Simulation summary

Crystal, Symmetry, Case, Theory, Result
monoclinic K2ZrF6, No. 15, at 300 K, DFT (r2SCAN), lattice thermal conductivity (a) 1.4 W/(m K); lattice thermal conductivity (b) 0.92 W/(m K); lattice thermal conductivity (c) 1.5 W/(m K)
YCuZnP2, P3m1, at 600 K, DFT (r2SCAN), lattice thermal conductivity 2.4 W/(m K); isotopically pure lattice thermal conductivity 2.5 W/(m K); lattice thermal conductivity in 100 nm grains 2.0 W/(m K); lattice thermal diffusivity 1.1 mm²/s; isochoric heat capacity 2.29 MJ/(m³ K); heat capacity weighted anharmonic linewidth percent of frequency 4.0
Mg2CrN3, Cmc21, at 300 K, DFT (r2SCAN), lattice thermal conductivity 27 W/(m K); isotopically pure lattice thermal conductivity 27 W/(m K); lattice thermal conductivity in 100 nm grains 14 W/(m K); lattice thermal diffusivity 11 mm²/s; isochoric heat capacity 2.51 MJ/(m³ K); heat capacity weighted anharmonic linewidth percent of frequency 1.1
tetragonal MgCdSn2As4, No. 82, at 600 K, r2SCAN+rVV10, lattice thermal conductivity (a) 3.4 W/(m K); lattice thermal conductivity (b) 3.4 W/(m K); lattice thermal conductivity (c) 3.2 W/(m K)
trigonal SiC, No. 156, at 600 K, DFT (r2SCAN), lattice thermal conductivity 150 W/(m K); isotopically pure lattice thermal conductivity 160 W/(m K); lattice thermal conductivity in 100 nm grains 64 W/(m K); lattice thermal diffusivity 45 mm²/s; isochoric heat capacity 3.33 MJ/(m³ K); heat capacity weighted anharmonic linewidth percent of frequency 0.37
trigonal Mg2Al2Te2Se3, No. 164, at 300 K, r2SCAN+rVV10, lattice thermal conductivity 3.4 W/(m K); isotopically pure lattice thermal conductivity 3.4 W/(m K); lattice thermal conductivity in 100 nm grains 2.4 W/(m K); lattice thermal diffusivity 2.3 mm²/s; isochoric heat capacity 1.48 MJ/(m³ K); heat capacity weighted anharmonic linewidth percent of frequency 3.4
rhombohedral K2Ta4O11, No. 167, at 300 K, DFT (r2SCAN), lattice thermal conductivity (a) 1.5 W/(m K); lattice thermal conductivity (b) 1.5 W/(m K); lattice thermal conductivity (c) 2.7 W/(m K)
NiMnO2(OH), Cmc21, at 600 K, r2SCAN+U, lattice thermal conductivity 9.2 W/(m K); isotopically pure lattice thermal conductivity 9.2 W/(m K); lattice thermal conductivity in 100 nm grains 7.0 W/(m K); lattice thermal diffusivity 2.4 mm²/s; isochoric heat capacity 3.77 MJ/(m³ K); heat capacity weighted anharmonic linewidth percent of frequency 3.5